Calculated properties

CuAlSiSe4 (I-4) | r2SCAN+rVV10 | unit cell volume 311.4 Å³ | number of atoms in the cell 14